Calculated properties

## Y$_7$Ru$_2$Se$_2$ in Imm2
r2SCAN meta-GGA results
energy above the hull (EAH): 24 meV/atom
atomization energy per atom: 5.14 eV per atom
DOS(E$_F$): 0.54 per eV per atom
Sommerfeld constant without mass enhancement: 14.1 mJ/(mol K²)
crystallographic density D$_x$: 5.93 g/cc

## Ta$_5$VPd$_2$ in P$\bar{4}$m2
PBEsol+DMFT results
electronic specific heat coefficient: 25.304 mJ/(mol K²)

## ZrNbGaC in P$\bar{6}$m2
r2SCAN meta-GGA results
energy above the hull (EAH): 34 meV/atom
atomization energy per atom: 6.36 eV per atom
DOS(E$_F$): 0.33 per eV per atom
Sommerfeld constant without mass enhancement: 3.08 mJ/(mol K²)
crystallographic density D$_x$: 7.09 g/cc

## BaCa$_2$Ge$_4$ in Immm
r2SCAN meta-GGA results
energy above the hull (EAH): 41 meV/atom
atomization energy per atom: 3.76 eV per atom
DOS(E$_F$): 0.38 per eV per atom
Sommerfeld constant without mass enhancement: 6.30 mJ/(mol K²)
crystallographic density D$_x$: 4.61 g/cc

## V2Ru in Cmcm
r2SCAN meta-GGA results
energy above the hull (EAH): 11 meV/atom
atomization energy per atom: 5.58 eV per atom
DOS(E$_F$): 0.57 per eV per atom
Sommerfeld constant without mass enhancement: 4.05 mJ/(mol K²)
crystallographic density D$_x$: 8.51 g/cc

## Ca$_2$Pd$_3$O$_8$ in R$\bar{3}$m
r2SCAN meta-GGA results
isochoric heat capacity C$_V$ at T = 50 K: 23 J/(mol K)
isochoric heat capacity C$_V$ at T = 100 K: 78 J/(mol K)
isochoric heat capacity C$_V$ at T = 200 K: 181 J/(mol K)
isochoric heat capacity C$_V$ at T = 298 K: 240 J/(mol K)
isochoric heat capacity C$_V$ at T = 600 K: 299 J/(mol K)
isochoric heat capacity C$_V$ at T = 1000 K: 315 J/(mol K)

## SrAg4Ga2 in P42/mnm
r2SCAN meta-GGA results
energy above the hull (EAH): 43 meV/atom
atomization energy per atom: 2.92 eV per atom
DOS(E$_F$): 0.36 per eV per atom
Sommerfeld constant without mass enhancement: 6.02 mJ/(mol K²)
crystallographic density D$_x$: 7.77 g/cc

## MoRuSi in I4mm
PBEsol+DMFT results
electronic specific heat coefficient: 5.670 mJ/(mol K²)

## SrPd6Ge4 in P-6m2
r2SCAN meta-GGA results
energy above the hull (EAH): 0.0 meV/atom
atomization energy per atom: 4.43 eV per atom
DOS(E$_F$): 0.33 per eV per atom
Sommerfeld constant without mass enhancement: 8.6 mJ/(mol K²)
crystallographic density D$_x$: 9.14 g/cc

## W$_{0.68}$Ti$_{0.17}$Al$_{0.15}$ glass
r2SCAN meta-GGA results
remark: a learned potential made the glass; some cells are partly ordered
Fermi-level density of states: 0.68 per eV per atom
bare electronic specific heat coefficient: 1.9 ×10⁻⁴ k_B/K per atom

## GeSi$_7$ in Pmm2
DFT (PBEsol) results
lowest ω$_{opt}$(Γ) (< 0 if imaginary): 106.5 cm-1
average linear CTE at room temperature: 2.731 10⁻⁶/K
Grüneisen constant γ at room temperature: 0.447
heat capacity C$_p$ at room temperature: 163.12 J/(mol K)
S_298.15: 168.88 J/(mol K)

## La2RhZnC in P4/mmm
PBEsol+DMFT results
electronic specific heat coefficient: 8.335 mJ/(mol K²)

## Ba$_4$SrPd$_2$ in Ima2
r2SCAN meta-GGA results
energy above the hull (EAH): 74 meV/atom
atomization energy per atom: 2.92 eV per atom
DOS(E$_F$): 0.67 per eV per atom
Sommerfeld constant without mass enhancement: 11.06 mJ/(mol K²)
crystallographic density D$_x$: 4.44 g/cc

## YPdPb in P-62m
r2SCAN meta-GGA results
energy above the hull (EAH): 0.0 meV/atom
atomization energy per atom: 4.49 eV per atom
DOS(E$_F$): 0.31 per eV per atom
Sommerfeld constant without mass enhancement: 2.19 mJ/(mol K²)
crystallographic density D$_x$: 9.84 g/cc
ΔH$_f$ (incl. SOC): -0.816 eV per atom

## Cs$_2$NaFeF$_6$ in Fm$\bar{3}$m
r²SCAN+U results
isochoric heat capacity C$_V$ at T = 50 K: 64 J/(mol K)
isochoric heat capacity C$_V$ at T = 100 K: 136 J/(mol K)
isochoric heat capacity C$_V$ at T = 200 K: 201 J/(mol K)
isochoric heat capacity C$_V$ at T = 298 K: 224 J/(mol K)
isochoric heat capacity C$_V$ at T = 600 K: 243 J/(mol K)
isochoric heat capacity C$_V$ at T = 1000 K: 247 J/(mol K)

## MgVN$_2$ (11$\bar{2}$0) in R$\bar{3}$m, 4.3 Å thick film
PBEsol+DMFT results
electronic specific heat coefficient: 7.420 mJ/(mol K²)